Calculations on L12 LuPt3 with DFT (r2SCAN) yield a shear elastic modulus of 86.5 GPa, an elastic modulus of 227 GPa, a ν of 0.31, a density ρ of 19 g/cm³, a modulus of hydrostatic compression of 202 GPa and a universal anisotropy index (5G_V/G_R + K_V/K_R − 6) of 0.25.

Calculations on CaBiGaB2O7 (Cmm2) with DFT (r2SCAN) yield an rms vibrational amplitude of calcium along a single axis at T = 298 K of 0.078 Å, an rms vibrational amplitude of bismuth along a single axis at T = 298 K of 0.082 Å, an rms vibrational amplitude of gallium along a single axis at T = 298 K of 0.063 Å, an rms vibrational amplitude of boron along a single axis at T = 298 K of 0.069 Å and an rms vibrational amplitude of oxygen along a single axis at T = 298 K of 0.081 Å.

With DFT (r2SCAN), we obtain for chalcopyrite zinc tin phosphide (I-42d, tetragonal) a thermal pressure slope ∂P_th/∂T along a at 300 K of 1.3 MPa/K, a compressive thermal stress along b per unit temperature rise in a fixed cell at 300 K of 1.3 MPa/K and a thermal pressure coefficient along the c axis at 300 K of 1.4 MPa/K.

With DFT (r2SCAN), we obtain for ZnP3 (Pmmn, orthorhombic) (T = 300 K) a cubic-to-harmonic force ratio in percent at classical thermal displacements of 16, a percent of heat-carrying phonon scattering due to four-phonon processes of 5 and a coherence contribution to lattice thermal conductivity in percent of 1.

With DFT (r2SCAN), we obtain for montebrasite (LiAl(PO4)(OH)) an electron DOS mass m_de of 0.52 mₑ, an effective density of states in the conduction band at 300 K of 9.3e+18 per cm³, an energy offset of the second conduction band from the first of 2.68 eV, an effective mass of a hole (m*_h) of 4.2 mₑ, a valence-band density-of-states effective mass of 7.9 mₑ and an effective density of states in the valence band at 300 K of 5.6e+20 per cm³.

Calculations on Y3Sb5O12 (I-43m) with DFT (r2SCAN) yield a vibrational free energy at 50 K of 58 meV per atom, a vibrational free energy at 100 K of 56 meV per atom, a vibrational free energy at 200 K of 44 meV per atom, a vibrational free energy at 298 K of 24 meV per atom, a vibrational free energy at 600 K of -74 meV per atom and a vibrational free energy at 1000 K of -260 meV per atom.

Calculations on chalcopyrite CdGeP2 (I-42d) with a thermal average over PBEsol's bands (fitted to HSE06's, with spin-orbit coupling) yield a m*_h,cond (HSE06 bands) of 0.373 mₑ.

Calculations on SnSeTe (I212121, orthorhombic) with DFT (r2SCAN) yield a median energy of optical transitions of 4.157 eV.